Calculated properties

r2SCAN+U run on monoclinic CuCr2(P2O7)2 in P21/c finished: energy above hull = 0.0 meV/atom, density = 3.29 g/cm³
DFT-PBEsol run on rhombohedral PdAl4Si in R-3m finished: computed band gap = 0.00 eV
DFT-r2SCAN run on LaMgIn2 in Cmcm finished: formation energy = -0.51 eV/atom
DFT-HSE06 run on non-crystalline InGaZnO₄, Ni dopant on an In site (remark: this method missed its lab check; a learned potential made the glass) finished: standard deviation over sites of the vertical level above valence band (charge -1 to 0) = 0.23 eV
DFT-HSE06 run on monoclinic RbNa2PbF8 in P2/m finished: sizes of the largest moments within atomic spheres (F) = 0.48 μB
r2SCAN+U run on triclinic V3Mo(PO4)6 in P1 (remark: without LO-TO splitting) finished: highest zone-center phonon = 1194 cm-1
DFT-r2SCAN run on CrCoAs in Pnma finished: nearest neighbours (Co–As) = 2.32 Å, nearest neighbours (Cr–As) = 2.57 Å
PET-MAD-S 1.6 (machine-learned potential) run on LaCuSn in P63mc, on the lattice of LaAuSn finished: lowest optical phonon at the zone centre (negative if imaginary) = 31.61 cm⁻¹
DFT-r2SCAN run on La2MgRh3Sn4 in P-4m2 finished: field gradient Vzz (La) = 6.78 ×10²¹ V/m², field gradient's asymmetry (La) = 0.20, quadrupole coupling size (La) = 33.8 MHz, highest NQR line (La) = 7.20 MHz, field gradient Vzz (Mg) = -0.02 ×10²¹ V/m²
r2SCAN+U run on NiPO4 in Pna21 finished: energy above hull = 197 meV/atom, density = 3.03 g/cm³
r2SCAN+rVV10 run on orthorhombic palladium phosphide sulfide in Pbcn, temp. 300 K finished: lattice thermal conductivity = 22 W/(m K), isotopically pure lattice thermal conductivity = 23 W/(m K), lattice thermal conductivity in 100 nm grains = 9.4 W/(m K), lattice thermal diffusivity = 12 mm²/s, isochoric heat capacity = 1.95 MJ/(m³ K), heat capacity weighted anharmonic linewidth percent of frequency = 0.56
MACE-MPA-0 (machine-learned potential) run on tetragonal RhCuAl2 in P4/mmm finished: shear modulus (Hill average) = 61.81 GPa, Young's modulus (Hill average) = 165.5 GPa, elastic constant C11 = 288.6 GPa, elastic constant C12 = 81.17 GPa, elastic constant C13 = 143.7 GPa, elastic constant C33 = 226.4 GPa
r2SCAN+rVV10 run on orthorhombic BiInSe3 in Pnma finished: computed least direct gap = 1.55 eV
DFT-HSE06 run on orthorhombic indium(III) selenide in Imm2, antisite In on the Se sublattice, Wyckoff position 2a (0, 0, 0.28) finished: transition level above valence band (+1/0) = 1.12 eV, transition level below conduction band (+1/0) = 0.01 eV
DFT-r2SCAN run on trigonal Cs2NaIrH6 in P-3m1 finished: shear modulus = 7.4 GPa, Young's modulus = 18.4 GPa, Poisson ratio = 0.25, density = 4.15 g/cm³, hydrostatic bulk modulus = 12.2 GPa, universal anisotropy index = 3.5
DFT-r2SCAN run on orthorhombic MgPd6Au5 in Cmmm finished: states at the Fermi level = 0.28 per eV per atom